According to GGA-PBEsol, VWGe4 (C2/m) has a unit cell volume (Z = 2) of 175.6 Å³.
At the r2SCAN meta-GGA level, cubic Na2InAl (F-43m) shows a unit cell volume of 357.1 Å³ and a number of formula units Z of 4.
At the r2SCAN meta-GGA level, orthorhombic La4NiAu3 (Pmm2) shows a unit cell volume (Z = 1) of 213.0 Å³.
According to HSE06 hybrid DFT, monoclinic Ca2La2AlGa3Si4 (Cm) has a unit cell volume of 533.5 Å³ and a number of formula units Z of 2.
At the r2SCAN+rVV10 level, tetragonal ordered PbSe0.5S0.5 (P4/mmm) shows a unit cell volume of 110.0 Å³, a number of atoms in the cell of 4 and a volume per atom of 27.50 Å³.
At the r2SCAN meta-GGA level, monoclinic Pb2CdOsO6 (P21/c) shows a unit cell volume of 273.8 Å³, a number of atoms in the cell of 20 and a volume per atom of 13.69 Å³.
At the GGA-PBE level, hexagonal KBaPdH3 (P63/mmc) shows a unit cell volume of 227.3 Å³ and a number of formula units Z of 2.
At the r2SCAN meta-GGA level, monoclinic CuScAs2O7 (C2) shows a unit cell volume (Z = 2) of 277.9 Å³.
At the MACE-MPA-0 (machine-learned potential) level, rhombohedral Lu2NO (R-3m) shows a unit cell volume (hexagonal axes, Z = 3) of 155.8 Å³.
At the GGA-PBEsol level, Ni5Mn2Sb (I4/mmm) shows a unit cell volume of 188.2 Å³, a number of formula units Z of 2 and a volume per atom of 11.76 Å³.
At the DFT-LDA level, trigonal SnO2 (P3221) shows a unit cell volume of 132.0 Å³, a number of formula units Z of 3 and a volume per atom of 14.67 Å³.
According to SevenNet-l3i5+D3(BJ) (machine-learned potential), tetragonal ScNbO4 (I41/amd) has a unit cell volume (24 atoms) of 318.0 Å³ and a volume per atom of 13.25 Å³.